First-principles data

Crystal	Space group	Theory	Normalized first moment of the occupied As 4p projected density of states about E_F [eV]
Hf3C2As	P63/mmc	r²SCAN	-3.28